DFT results

Q: What does r2SCANh give for RhSi [P21/c]?
A: The formation energy is -0.94 eV/atom.
Experimentally, RhSi (P213) has a formation enthalpy of -122.17 kJ/mol, or -0.63312 eV/atom.